DFT results

We ran r2SCAN+rVV10 on MgSb2O6 in P42/mnm and found that its total moment μ_tot is 0.00 μB per formula unit.